Simulation summary

Crystal, Symmetry, Functional, Remark, Result
Cd3SeTe2, Pmm2, r²SCAN, -, cell volume (12 atoms) 396.1 Å³
C-type chromium(III) metaphosphate, Cc, r2SCAN+U, -, cell volume (Z = 12) 1863 Å³
CuFeSeS, Cmm2, r²SCAN, -, volume of the conventional unit cell 323.4 Å³; number of atoms in the cell 16
TaRuIrCo, Pmmm, r²SCAN, -, unit cell volume 55.23 Å³; number of formula units Z 1; volume per atom 13.81 Å³
K2Mo2O7 (dipotassium dimolybdate), C2/m, r²SCAN, -, unit cell volume (Z = 2) 444.2 Å³; volume per atom 20.19 Å³
BN (boron nitride), F-43m, rev-vdW-DF2, -, volume of the unit cell (8 atoms) 47.57 Å³
Er2(CO3)3, I213, r²SCAN, -, unit cell volume 737.0 Å³; number of formula units Z 4; volume per atom 13.16 Å³
CsAu2Zn, R-3m, r2SCAN+rVV10, -, "cell volume V (hexagonal axes, Z = 3) 344.5 Å³; volume per atom 28.71 Å³"
InAlSiS4, Fdd2, r²SCAN, -, unit cell volume (224 atoms) 5613 Å³
Al3As2Sb, Imm2, GGA-PBEsol, -, unit cell volume (Z = 2) 298.4 Å³
Ag3Nb7O19, P63/m, r2SCAN+rVV10, -, unit cell volume (58 atoms) 696.0 Å³; volume per atom 12.00 Å³
VAu3Cu2, P4/mmm, r²SCAN, not the ground state; doubtful, volume of the unit cell 88.61 Å³; number of formula units Z 1
In4Al3Sb2As5, R3m, PET-MAD-S 1.6 (machine-learned potential), -, "volume of the unit cell (hexagonal axes, Z = 3) 1167 Å³"
MgPb2SnSe4, C2/m, r²SCAN, -, unit cell volume (Z = 2) 428.0 Å³
AuNi2InSb, P3m1, mBEEF, -, unit cell volume (Z = 1) 83.26 Å³; volume per atom 16.65 Å³
Sn2P2Se6, P21/c, r2SCAN+rVV10, -, volume of the conventional unit cell 516.8 Å³; number of atoms in the cell 20; volume per atom 25.84 Å³
HfW2O8, P-3m1, rVV10, doubtful: it relaxed to a cell whose proportions differ from the given one's by over 8%, unit cell volume (11 atoms) 176.6 Å³
Fe2P2O7 (iron(II) diphosphate), C2/m, r²SCAN, -, unit-cell volume 241.3 Å³; number of formula units Z 2
TaCo2Al, Fm-3m, BLYP, -, cell volume V (Z = 4) 218.6 Å³
Cs2PdTe2, C2/m, GGA-PBEsol, -, unit cell volume (10 atoms) 371.6 Å³
BaMgAg, I4/mmm, r²SCAN, -, cell volume V (12 atoms) 382.9 Å³; volume per atom 31.91 Å³
Al2PSb, P3m1, MACE-MPA-0 (machine-learned potential), -, unit cell volume 99.56 Å³; number of formula units Z 1
Th13O14Te12, P4/nmm, r2SCAN+rVV10, -, unit cell volume 1655 Å³; number of formula units Z 2
Cs3Mg2CdCl9, P-3m1, r2SCAN+rVV10, -, cell volume V (15 atoms) 397.5 Å³; volume per atom 26.50 Å³
AlSnF7, Imma, r²SCAN, -, volume of the conventional unit cell 509.8 Å³; number of formula units Z 4
MgCdS2, Pmc21, AM05, -, unit cell volume 193.3 Å³; number of atoms in the cell 8
NbVO5, Cm, r2SCAN+D4, -, volume of the unit cell 182.1 Å³; number of formula units Z 2
HoMn2Al2C, P4/mmm, r²SCAN, -, unit cell volume (6 atoms) 85.08 Å³; volume per atom 14.18 Å³
β-triniobium octabromide, -, BEEF-vdW, -, unit cell volume (hexagonal axes) 1866 Å³; number of atoms in the cell 66
LiAlSi3As4, Pmc21, r2SCAN+rVV10, -, unit-cell volume 398.0 Å³; number of atoms in the cell 18; volume per atom 22.11 Å³
cubic Laves phase LaIr2, -, r²SCAN, -, volume of the unit cell (Z = 8) 458.4 Å³
Pr23Ru7Tl4, P63mc, r²SCAN, -, unit cell volume 1991 Å³; number of formula units Z 2